Simulation summary

When AlNbCO in P3m1 (on the lattice of AlNbCN) is calculated with DFT (PBEsol), the mean distance to the nearest neighbour is 1.955 Å and the mean distance from the O site to its 4 nearest neighbours is 1.996 Å.
When ScAl2Sb3 in P-6m2 is calculated with MACE-MPA-0 (machine-learned potential), the formation energy is -0.2 eV/atom.
We ran DFT (PBEsol) on MgZnO2 in P-6m2 (+2% axial strain in the [1-100] direction) and found that its volume is 11 Å³/atom.
We ran r2SCAN meta-GGA on the (201) facet of PtBeSi in Pnma and found that its surface energy is 1.4 J/m2.
We ran DFT (PBEsol) on CaScGeH in P-6m2 and found that its density of states within about 0.2 eV of the Fermi level is 0.129 states/eV per atom, its shear modulus (Hill average) is 26.48 GPa, its Young's modulus (Hill average) is 69.04 GPa, its Poisson's ratio (Hill average) is 0.304, its longitudinal speed of sound in a polycrystal is 5.176 km/s and its transverse speed of sound in a polycrystal is 2.748 km/s.
When Cs4UO5 in I4/m is calculated with r²SCAN+rVV10, the shear modulus is 9 GPa and the Young's modulus is 24 GPa.
When aluminum-doped 4H-SiC with a doping concentration of 10^20 cm⁻³, annealed at 1200 °C after growth at 1800 °C, an anion share of 1 and a hydrogen pressure of 10^−1 bar is calculated with VASP (PBEsol) (remark: hydrogen from H2 or its compound with the anion, whichever gives it the lower chemical potential), the log10 of the holes per cm³ is 19.40, the acceptor level is 0.160 eV and the supersaturation is -0.314 eV.
We ran r2SCAN meta-GGA on HfTaC2 in P-3m1 and found that its formation energy is -0.5 eV/atom.
When GdCr2Si2C in P4/mmm is calculated with r2SCAN meta-GGA, the magnetic moment is 0.0 μB/atom.
When ZrHf3N4 in Pm-3m is calculated with PW91, the Poisson's ratio (Hill average) is 0.254, the longitudinal speed of sound in a polycrystal is 6.301 km/s, the transverse speed of sound in a polycrystal is 3.620 km/s and the elastic Debye temperature is 525.7 K.
We ran HSE06 hybrid DFT on RbIn(SeO3)2 in P-3m1 and found that its formation energy is -1.1 eV/atom.
When monoclinic lanthanum orthoniobate is calculated with DFT (PBEsol), the shear modulus (Hill average) is 54.86 GPa, the Young's modulus (Hill average) is 144.2 GPa, the Poisson's ratio (Hill average) is 0.314, the longitudinal speed of sound in a polycrystal is 5.788 km/s and the transverse speed of sound in a polycrystal is 3.013 km/s.
When L1₁-ordered PtCu ((0001) biaxial strain, ε = +1%) is calculated with r2SCAN meta-GGA, the lowest optical phonon at the zone centre (negative if imaginary) is 116.2 cm⁻¹.
When RuReCl6 in P-31m is calculated with r²SCAN+rVV10, the formation energy is -0.8 eV/atom.
Experiment gives Na3VO4 (phase not stated) a formation enthalpy of -2.275 eV/atom (hexagonal). When trisodium orthovanadate in R3c is calculated with r2SCAN meta-GGA, the formation energy is -2.3 eV/atom.
When LiMgFeF6 in Pc is calculated with HSE06 hybrid DFT, the band gap by HSE06 is 5.20 eV.